Calculated properties

F vacancy in YSnF7 in P21/c (site 4e at 0.48 0.23 0.36, in the growth that favours it most) was studied in r2SCAN with HSE06 band edges, where its formation energy with the Fermi level at midgap equals 0.47 eV.
Within DFT (r2SCAN), Ag₃TlCl₂F₆ in No. 12 is found to have an E_hull of 48 meV per atom, a cohesive energy E_c of 2.85 eV/atom, a calculated density of 5.67 g/cm3 and a DFT+SOC formation energy of -1.291 eV/atom.
Within DFT (r2SCAN), Au₅Pt in No. 65 is found to have a width of the photon-energy range with hyperbolic dispersion of 0.00 eV and a ⟨ε_2^inter⟩ (800–2500 nm) of 27.
An interstitial H atom in Cd₃Mg₂Se₅ in No. 119 was studied in DD-RSH-CAM, where its (+/-) transition level above the valence band equals 2.26 eV and its (+/-) transition level below the conduction band equals 0.66 eV.
Tc₂Br₈F in No. 2 was studied in hybrid DFT (HSE06), where its computed E_g^dir equals 0.13 eV.
Within hybrid DFT (HSE06), S at the Zr position in Zr₃₃.₃₃O₆₆.₆₇ glass (remark: this method failed its lab check; a learned potential made the glass) is found to have a standard deviation of the (+2/+1) charge transition level above the VBM across sites of 0.38 eV, a standard deviation of the (+1/0) charge transition level above the VBM across sites of 0.29 eV, a standard deviation of the (0/-1) charge transition level above the VBM across sites of 0.26 eV and a standard deviation of the (+2/0) charge transition level above the VBM across sites of 0.31 eV.
Within DFT (PBEsol), Cu₂RuV in No. 123 is found to have an incompressibility of 222 GPa.
FeAg₂TeO₆ in No. 148 was studied in hybrid DFT (HSE06), where its computed bandgap E_g for a single spin orientation equals 3.02 eV.
Within HSE06 with spin–orbit coupling, positive charge carriers (holes) in LiAlPO₅H in No. 2 is found to have a thermoelectric power at 300 K and a carrier density of 1e+18 cm⁻³ of 735 μV K⁻¹, a thermoelectric power at 300 K and a carrier density of 1e+19 cm⁻³ of 537 μV K⁻¹, a thermoelectric power at 300 K and a carrier density of 1e+20 cm⁻³ of 339 μV K⁻¹ and a thermoelectric power at 300 K and a carrier density of 1e+21 cm⁻³ of 146 μV K⁻¹.
Within r2SCAN+U+rVV10, Tl2VBr4F2 in I4/mmm is found to have an electron DOS mass m_de of 24 mₑ, a CB effective density of states at 300 K of 3e+21 cm⁻³, a spacing of the two lowest conduction bands in the spin channel of the CBM of 0.00 eV, a m_h* of 0.77 mₑ, a m*_DOS,h of 0.81 mₑ and a hole effective density of states (Nv) at 300 K of 1.8e+19 cm⁻³.
MgMn2O4 in Imma (at 300 K) was studied in r2SCAN+U, where its a-axis κ_ph within one 100 nm crystallite equals 12 W/(m K), its intragrain lattice thermal conductivity along b for a grain size of 100 nm equals 9.5 W/(m K) and its κ_L along c in a single 100 nm grain equals 9.1 W/(m K).
Fe₃Mn₅Si₁₆ in No. 8 was studied in DFT (r2SCAN), where its atomic volume equals 13 Å3/atom.
RuNbTi₂ in No. 123 was studied in DFT (r2SCAN), where its maximum ρλ over the transport axes equals 21.7 ×10⁻¹⁶ Ω m².
Fm-3m TiN(100) on P-4m2 InGaAs2(001) [zincblende (100)] was studied in r2SCAN+rVV10 (remark: this method failed a lab check: work of separation), where its work of separation equals 1.05 J m⁻².
Within DFT (r2SCAN), Al₂Sc₄Y in No. 166 (remark: metallic, and in good metals electrons carry most of the heat) is found to have a B/G ratio of 1.63, a speed of longitudinal sound waves of 5.94 km/s, a transverse sound velocity of 3.45 km/s, a Debye sound velocity v_D of 3.83 km/s, a Θ_D of 402 K and a minimum phonon thermal conductivity of 0.89 W/(m K).
Within DFT (r2SCAN), the (331) face of WNb₃ in No. 225 is found to have an electron work function of 4.2 eV.
Within DFT (r2SCAN), SrSnTeO6 in P-31c is found to have a linear pressure coefficient of E_g of 45.9 meV/GPa, a computed derivative of the band gap with respect to ln V of -4.03 eV, a computed slope of the minimum direct gap vs. ln(V/V_0) of -4.19 eV and a bulk modulus (K) of 87.9 GPa.
Within DFT (LDA), Pt₃CoSi₈ in No. 221 is found to have an average DOS within approximately ±0.4 eV of the Fermi level of 0.191 states/eV per atom and an excess enthalpy over a mechanical mixture of Fm3̄m CoSi₂ and Fm3̄m PtSi₂ of -9.450 meV per atom.
Electron transport in AlAgTeS in No. 24 was studied in HSE06 with spin–orbit coupling, where its thermoelectric power at 300 K and a carrier density of 1e+18 cm⁻³ equals -303 μV K⁻¹, its thermoelectric power at 300 K and a carrier density of 1e+19 cm⁻³ equals -128 μV K⁻¹ and its thermoelectric power at 300 K and a carrier density of 1e+20 cm⁻³ equals -35 μV K⁻¹.
Within DFT (PBEsol), AlPS₂Se₂ in No. 1 is found to have a static k value of 9.
Within DFT (r2SCAN), Sc2AuGa3 in P3m1 is found to have a lowest zone-centre optic mode frequency (negative when imaginary) of 96.88 cm^-1.
PbSnGe₄S₂Te₄ in No. 8 was studied in hybrid DFT (HSE06), where its shortest center-to-vertex distance in the Sn coordination polyhedron equals 2.648 Å and its maximum distance from Sn to its first-shell neighbors equals 2.701 Å.
Ga₅Co₂Y in No. 71 was studied in DFT (r2SCAN), where its ⟨ε_2^inter⟩ (800–2500 nm) equals 33.
Li on Mg's site in wadsleyite (Mg2SiO4) in Imma (site 4a at 0 0 0) was studied in r2SCAN with HSE06 band edges (remark: further charges may be stable), where its full width at half maximum of the emission band at 300 K for electron capture at charge 0 equals 0.81 eV.